DFT results

Task: estimate the r2SCAN+rVV10 shifted to the HSE06 gap result for triclinic MoNCl₃ (molybdenum nitride trichloride) [P1̄, #2].
Answer: calculated E_onset − Eg 0.03 eV, direct absorption edge (α = 10 μm⁻¹) 2.81 eV, direct optical absorption coefficient α at λ = 589 nm 0.00 per μm and limiting efficiency of a 0.5-micrometre-thick solar cell based on the direct absorption spectrum 8.4 %

Q: What does r2SCAN shifted to the HSE06 gap + spin-orbit coupling give for monoclinic sodium lead neptunium oxide NaPb₂NpO₆ [P2₁/c, #14]?
A: The calculated E_onset − Eg is 0.03 eV, the direct absorption edge (α = 10 μm⁻¹) is 3.53 eV, the direct optical absorption coefficient α at λ = 589 nm is 0.00 per μm and the limiting efficiency of a 0.5-micrometre-thick solar cell based on the direct absorption spectrum is 16.4 %.

Task: estimate the r2SCAN shifted to the HSE06 gap result for monoclinic PdP₂ (palladium diphosphide) [C2/c, #15].
Answer: calculated E_onset − Eg 0.39 eV, direct absorption edge (α = 10 μm⁻¹) 1.52 eV, direct optical absorption coefficient α at λ = 589 nm 34 per μm and limiting efficiency of a 0.5-micrometre-thick solar cell based on the direct absorption spectrum 21.4 %

Task: estimate the r2SCAN shifted to the HSE06 gap + spin-orbit coupling result for orthorhombic FrAuPo [Pmma, #51].
Answer: calculated E_onset − Eg 0.03 eV, direct absorption edge (α = 10 μm⁻¹) 2.06 eV, direct optical absorption coefficient α at λ = 589 nm 12 per μm and limiting efficiency of a 0.5-micrometre-thick solar cell based on the direct absorption spectrum 31.2 %

Task: estimate the r2SCAN shifted to the HSE06 gap result for monoclinic calcium palladium oxide CaPdO₃ [P2₁/m, #11].
Answer: calculated E_onset − Eg 0.51 eV, direct absorption edge (α = 10 μm⁻¹) 2.93 eV, direct optical absorption coefficient α at λ = 589 nm 0.00 per μm and limiting efficiency of a 0.5-micrometre-thick solar cell based on the direct absorption spectrum 12.0 %

Q: What does r2SCAN shifted to the HSE06 gap + spin-orbit coupling give for tetragonal Sr₅Te₄Se [I4/mmm, #139]?
A: The calculated E_onset − Eg is 0.72 eV, the direct absorption edge (α = 10 μm⁻¹) is 3.35 eV, the direct optical absorption coefficient α at λ = 589 nm is 0.00 per μm and the limiting efficiency of a 0.5-micrometre-thick solar cell based on the direct absorption spectrum is 4.8 %.

Q: What does r2SCAN+U shifted to the HSE06 gap give for trigonal AcFePoO₆ [P3̄1c, #163]?
A: The calculated E_onset − Eg is 0.33 eV, the direct absorption edge (α = 10 μm⁻¹) is 3.88 eV, the direct optical absorption coefficient α at λ = 589 nm is 0.00 per μm and the limiting efficiency of a 0.5-micrometre-thick solar cell based on the direct absorption spectrum is 4.9 %.

Task: estimate the r2SCAN shifted to the HSE06 gap result for orthorhombic Zn₄As₂Se [Cmcm, #63].
Answer: calculated E_onset − Eg 0.31 eV, direct absorption edge (α = 10 μm⁻¹) 2.20 eV, direct optical absorption coefficient α at λ = 589 nm 7.7 per μm and limiting efficiency of a 0.5-micrometre-thick solar cell based on the direct absorption spectrum 26.3 %

Q: What does r2SCAN shifted to the HSE06 gap + spin-orbit coupling give for 2H-tungsten ditelluride?
A: The calculated E_onset − Eg is 0.09 eV, the direct absorption edge (α = 10 μm⁻¹) is 1.72 eV, the direct optical absorption coefficient α at λ = 589 nm is 23 per μm and the limiting efficiency of a 0.5-micrometre-thick solar cell based on the direct absorption spectrum is 29.8 %.

Task: estimate the r2SCAN+rVV10 shifted to the HSE06 gap result for monoclinic lead indium uranium chloride PbIn₂UCl₈ [P2/m, #10].
Answer: calculated E_onset − Eg 0.06 eV, direct absorption edge (α = 10 μm⁻¹) 4.72 eV, direct optical absorption coefficient α at λ = 589 nm 0.00 per μm and limiting efficiency of a 0.5-micrometre-thick solar cell based on the direct absorption spectrum 11.4 %

Task: estimate the r2SCAN+rVV10 shifted to the HSE06 gap result for monoclinic cesium lead tin selenide Cs₂PbSn₂Se₄ [C2/m, #12].
Answer: calculated E_onset − Eg 0.14 eV, direct absorption edge (α = 10 μm⁻¹) 1.99 eV and limiting efficiency of a 0.5-micrometre-thick solar cell based on the direct absorption spectrum 28.9 %

Q: What does r2SCAN+rVV10 shifted to the HSE06 gap give for Cs3La2NpSe6 [C2/m]?
A: The calculated E_onset − Eg is 0.13 eV, the direct absorption edge (α = 10 μm⁻¹) is 3.79 eV, the direct optical absorption coefficient α at λ = 589 nm is 0.00 per μm and the limiting efficiency of a 0.5-micrometre-thick solar cell based on the direct absorption spectrum is 16.7 %.

Task: estimate the r2SCAN shifted to the HSE06 gap + spin-orbit coupling result for tetragonal calcium lanthanum telluride CaLa₂Te₄ [I4̄2d, #122].
Answer: calculated E_onset − Eg 0.28 eV, direct absorption edge (α = 10 μm⁻¹) 2.35 eV, direct optical absorption coefficient α at λ = 589 nm 4.1 per μm and limiting efficiency of a 0.5-micrometre-thick solar cell based on the direct absorption spectrum 22.6 %

Task: estimate the r2SCAN+rVV10 shifted to the HSE06 gap result for rhombohedral antimony selenide [R3̄m, #166].
Answer: calculated E_onset − Eg 0.39 eV, direct absorption edge (α = 10 μm⁻¹) 1.25 eV, direct optical absorption coefficient α at λ = 589 nm 66 per μm and limiting efficiency of a 0.5-micrometre-thick solar cell based on the direct absorption spectrum 5.3 %

Q: What does r2SCAN shifted to the HSE06 gap give for tetragonal Ba₂AgTeO₆ [I4/m, #87]?
A: The calculated E_onset − Eg is 0.10 eV, the direct absorption edge (α = 10 μm⁻¹) is 1.65 eV, the direct optical absorption coefficient α at λ = 589 nm is 14 per μm and the limiting efficiency of a 0.5-micrometre-thick solar cell based on the direct absorption spectrum is 28.0 %.

Q: What does r2SCAN+U shifted to the HSE06 gap give for monoclinic MgFeGe₂O₆ [P2₁/c, #14]?
A: The calculated E_onset − Eg is 1.90 eV, the direct absorption edge (α = 10 μm⁻¹) is 4.98 eV, the direct optical absorption coefficient α at λ = 589 nm is 0.018 per μm and the limiting efficiency of a 0.5-micrometre-thick solar cell based on the direct absorption spectrum is 2.1 %.

Q: What does r2SCAN shifted to the HSE06 gap + spin-orbit coupling give for pavonite (AgBi₃S₅)?
A: The calculated E_onset − Eg is 0.08 eV, the direct absorption edge (α = 10 μm⁻¹) is 1.59 eV, the direct optical absorption coefficient α at λ = 589 nm is 28 per μm and the limiting efficiency of a 0.5-micrometre-thick solar cell based on the direct absorption spectrum is 21.3 %.

Q: What does r2SCAN shifted to the HSE06 gap + spin-orbit coupling give for monoclinic thallium yttrium bismuth sulfide Tl₃YBi₂S₆ [C2/m, #12]?
A: The calculated E_onset − Eg is 0.49 eV, the direct absorption edge (α = 10 μm⁻¹) is 1.91 eV, the direct optical absorption coefficient α at λ = 589 nm is 17 per μm and the limiting efficiency of a 0.5-micrometre-thick solar cell based on the direct absorption spectrum is 19.3 %.

Q: What does r2SCAN shifted to the HSE06 gap give for rhombohedral CsF₃ (cesium trifluoride) [R3̄m, #166]?
A: The calculated E_onset − Eg is 0.17 eV, the direct absorption edge (α = 10 μm⁻¹) is 4.39 eV, the direct optical absorption coefficient α at λ = 589 nm is 0.00 per μm and the limiting efficiency of a 0.5-micrometre-thick solar cell based on the direct absorption spectrum is 0.0 %.

Task: estimate the r2SCAN shifted to the HSE06 gap + spin-orbit coupling result for rhombohedral NaBiS₂ (sodium bismuth sulfide) [R3̄m, #166].
Answer: calculated E_onset − Eg 0.20 eV, direct absorption edge (α = 10 μm⁻¹) 2.18 eV, direct optical absorption coefficient α at λ = 589 nm 6.7 per μm and limiting efficiency of a 0.5-micrometre-thick solar cell based on the direct absorption spectrum 24.8 %

Q: What does r2SCAN shifted to the HSE06 gap give for orthorhombic silver copper sulfide AgCu₃S₂ [Ibam, #72]?
A: The calculated E_onset − Eg is 0.65 eV, the direct absorption edge (α = 10 μm⁻¹) is 2.98 eV, the direct optical absorption coefficient α at λ = 589 nm is 0.00 per μm and the limiting efficiency of a 0.5-micrometre-thick solar cell based on the direct absorption spectrum is 10.0 %.

Q: What does r2SCAN+rVV10 shifted to the HSE06 gap give for tetragonal cesium vanadium sulfide Cs₄VS₄ [P4₂/nmc, #137]?
A: The calculated E_onset − Eg is 0.17 eV, the direct optical absorption coefficient α at λ = 589 nm is 8.5 per μm and the limiting efficiency of a 0.5-micrometre-thick solar cell based on the direct absorption spectrum is 8.0 %.

Q: What does r2SCAN shifted to the HSE06 gap give for monoclinic calcium samarium plutonium nitride Ca₃Sm₂PuN₆ [C2/m, #12] (remark: 4f levels left out)?
A: The calculated E_onset − Eg is 0.27 eV, the direct absorption edge (α = 10 μm⁻¹) is 1.72 eV, the direct optical absorption coefficient α at λ = 589 nm is 7.8 per μm and the limiting efficiency of a 0.5-micrometre-thick solar cell based on the direct absorption spectrum is 23.7 %.

Q: What does r2SCAN+rVV10 shifted to the HSE06 gap give for monoclinic lanthanum bismuth sulfide LaBiS₃ [P2₁/m, #11]?
A: The calculated E_onset − Eg is 0.10 eV, the direct absorption edge (α = 10 μm⁻¹) is 2.75 eV, the direct optical absorption coefficient α at λ = 589 nm is 1.3 per μm and the limiting efficiency of a 0.5-micrometre-thick solar cell based on the direct absorption spectrum is 20.5 %.

Task: estimate the r2SCAN shifted to the HSE06 gap result for rhombohedral lanthanum molybdenum nitride LaMoN₃ [R3c, #161].
Answer: calculated E_onset − Eg 0.37 eV, direct absorption edge (α = 10 μm⁻¹) 2.64 eV, direct optical absorption coefficient α at λ = 589 nm 0.00 per μm and limiting efficiency of a 0.5-micrometre-thick solar cell based on the direct absorption spectrum 12.5 %

Q: What does r2SCAN+U shifted to the HSE06 gap give for triclinic MgCoSn₂V₃(PO₄)₆ [P1, #1]?
A: The calculated E_onset − Eg is 0.01 eV, the direct absorption edge (α = 10 μm⁻¹) is 1.78 eV, the direct optical absorption coefficient α at λ = 589 nm is 1.3 per μm and the limiting efficiency of a 0.5-micrometre-thick solar cell based on the direct absorption spectrum is 16.0 %.

Q: What does r2SCAN shifted to the HSE06 gap give for orthorhombic CuCoGeS₄ [Imma, #74]?
A: The calculated E_onset − Eg is 0.18 eV, the direct absorption edge (α = 10 μm⁻¹) is 1.77 eV, the direct optical absorption coefficient α at λ = 589 nm is 24 per μm and the limiting efficiency of a 0.5-micrometre-thick solar cell based on the direct absorption spectrum is 23.8 %.

Q: What does r2SCAN+rVV10 shifted to the HSE06 gap give for SrAu2SiTe4 [I222]?
A: The calculated E_onset − Eg is 1.15 eV, the direct absorption edge (α = 10 μm⁻¹) is 2.25 eV, the direct optical absorption coefficient α at λ = 589 nm is 6.7 per μm and the limiting efficiency of a 0.5-micrometre-thick solar cell based on the direct absorption spectrum is 6.3 %.

Q: What does r2SCAN+rVV10 shifted to the HSE06 gap give for rhombohedral rubidium gold antimonide Rb₃Au₃Sb₂ [R3̄m, #166]?
A: The calculated E_onset − Eg is 0.31 eV, the direct absorption edge (α = 10 μm⁻¹) is 2.24 eV, the direct optical absorption coefficient α at λ = 589 nm is 5.0 per μm and the limiting efficiency of a 0.5-micrometre-thick solar cell based on the direct absorption spectrum is 21.7 %.

Q: What does r2SCAN+rVV10 shifted to the HSE06 gap give for rhombohedral rubidium potassium plutonium bromide Rb₃K₃PuBr₈ [R3̄m, #166]?
A: The calculated E_onset − Eg is 0.74 eV, the direct absorption edge (α = 10 μm⁻¹) is 6.72 eV, the direct optical absorption coefficient α at λ = 589 nm is 1.7 per μm and the limiting efficiency of a 0.5-micrometre-thick solar cell based on the direct absorption spectrum is 21.2 %.

Task: estimate the r2SCAN+rVV10 shifted to the HSE06 gap result for Ga2TeSeS [Cc].
Answer: calculated E_onset − Eg 0.11 eV, direct absorption edge (α = 10 μm⁻¹) 3.12 eV, direct optical absorption coefficient α at λ = 589 nm 0.00 per μm and limiting efficiency of a 0.5-micrometre-thick solar cell based on the direct absorption spectrum 13.4 %

Task: estimate the r2SCAN+rVV10 shifted to the HSE06 gap result for monoclinic potassium strontium uranium selenide K₂SrUSe₄ [P2/m, #10].
Answer: calculated E_onset − Eg 0.49 eV, direct absorption edge (α = 10 μm⁻¹) 3.48 eV, direct optical absorption coefficient α at λ = 589 nm 0.00 per μm and limiting efficiency of a 0.5-micrometre-thick solar cell based on the direct absorption spectrum 5.6 %